DFT results

With evGW0@r2SCAN, we obtain for Ba2BiH (space group P4/nmm) a calculated minimum direct band gap of 1.342 eV.